First-principles data

r2SCAN+U gives OsMn2NiO6 [No. 1] a heat of formation of -1.6 eV atom⁻¹.